Computed values

- Cd3ZnTe4 (space group I-42m), interstitial Cu: a hydrogen-like model (on r²SCAN's band mass) (remark: a hydrogen-like estimate) donor ionisation energy (EC − ED) 0.01 eV, depth of the defect's deepest level from the nearer band edge 0.01 eV
- Be2PoTe (space group Pna2_1, No. 33), hydrogen interstitial defect: r²SCAN, against HSE06's band edges donor ionisation energy (EC − ED) 2.22 eV, acceptor CTL w.r.t. VBM 0.43 eV, depth of the defect's deepest level from the nearer band edge 0.43 eV, ΔE_form(H_i, q = +1) at the VBM 1.64 eV
- columbite-type O2Sn, zinc interstitial defect: a hydrogen-like model (on r²SCAN's band mass) (remark: a hydrogen-like estimate) donor ionisation energy (EC − ED) 0.02 eV, depth of the defect's deepest level from the nearer band edge 0.09 eV